DFT results

LiBaP in #194 / a model fitted to full electron-phonon transport (PBEsol, on bands fitted to HSE06's) / optimal orientation-averaged n-type S²σ from a model fitted to full e-ph matrix elements 14 μW/(cm K²)
TeAt3 in #12 / r2SCAN+rVV10 / average QTAIM atomic volume of Te 34.2 Å3 / average QTAIM atomic volume of At 48.3 Å3
La4NiB14 in #128 / r2SCAN / worst-axis resistivity scaling figure of merit ρ0 × λ 51.1 ×10⁻¹⁶ Ω m²
AgIn2BiI6 in #146 / vdW-DF3-opt2 / theoretical bandgap energy 1.34 eV
Hf3Ru2Cu in P4/mmm / r2SCAN / small-sphere absorption in water over the 400–700 nm range 14 μm²/μm³ / small-sphere absorption in water over the 700–1350 nm range 4.7 μm²/μm³
BaMg2(PO4)2 in P-3 / r2SCAN / G 25 GPa / Young's modulus (Y) 68 GPa
Y5Cr2C7 in #65 / r2SCAN / Cr-site Vzz -5.39 ×10²¹ V/m² / (Vxx − Vyy)/Vzz at the Cr site 0.25 / Cr quadrupolar coupling magnitude 19.5 MHz / highest nuclear quadrupole resonance frequency of chromium 9.87 MHz
Rb2GdTmS4 in #164 / r2SCAN+rVV10 / electron effective mass in the ab plane 0.63 mₑ / electron effective mass me* along the c direction 0.84 mₑ
Mg2PdPt6 in #136 / r2SCAN / worst-axis resistivity scaling figure of merit ρ0 × λ 21.0 ×10⁻¹⁶ Ω m²
In5AlAs4Sb2 in #1, substitutional Bi on the Sb site (next to 1 Al and 3 In), 1/4 substitution / LDA (remark: doubtful: it includes the strain energy of another functional's geometry) / substitution energy E_sub 0.42 eV
Bi12TiO20 in I23, holes / r2SCAN + spin-orbit coupling / peak relaxation-time-normalized power factor at 300 K 12 ×10¹⁰ W/(m K² s) / peak relaxation-time-normalized power factor at 600 K 22 ×10¹⁰ W/(m K² s) / peak relaxation-time-normalized power factor at 900 K 28 ×10¹⁰ W/(m K² s)
Fe2Pd in #65 / WC (remark: doubtful: it includes the strain energy of another functional's geometry) / formation energy 0.04 eV atom⁻¹
C32H32N6O2 in #2 / HSE06 / theoretical bandgap energy 3.55 eV
B2 MnZn in #221 / r2SCAN / magnetic moment 0.00 Bohr magnetons per atom
Nb2Te in #129 / r2SCAN+rVV10 / worst-axis resistivity scaling figure of merit ρ0 × λ 34.2 ×10⁻¹⁶ Ω m²
Na3ScF6 in #14, (001) face, d_slab = 12.2 Å / r2SCAN / surface electron affinity (EA) 0.66 eV